Formula; Space group; Functional; Remark; Magnetic moment [μB per formula unit]
WTi2O6; C2, no. 5; r2SCAN; another spin order may be lower; 1.99
Mn8N; Fm-3m, no. 225; r2SCAN+SOC; another spin order may be lower; 28.93
TaSe3; P2_1/m, no. 11; r2SCAN; -; 0.00
Ca2Fe2OS2F2; I4/mmm, no. 139; LDA; another spin order may be lower; 6.46
HfNb4Cu2; I4mm, no. 107; r2SCAN; -; 0.00
MgFeF4; Cmmm, no. 65; r2SCAN+U; the magnetic order is undecided; 0.00
Fe4Ni7Zn; P-1; r2SCAN; -; 15.97
CrRuFeGa; F-43m; r2SCAN; another spin order may be lower; 3.13
SrLa7GaAl7O24; R3, no. 146; r2SCAN; -; 0.00
GeTeS; P2_1/c, no. 14; r2SCAN+rVV10; -; 0.00
AgMnTeO6; P-31c, no. 163; r2SCAN; -; 2.00
FeIn(BO3)2; R-3, no. 148; r2SCAN+U; -; 0.00
TlAsO2; Pca2_1, no. 29; r2SCAN+rVV10; -; 0.00
spinel Fe2PbO4; -; MS2; not the ground state; 2.01
AcPtPb; P-62m, no. 189; r2SCAN; -; 0.00
NaNiAs; P4/nmm, no. 129; r2SCAN+rVV10; -; 0.00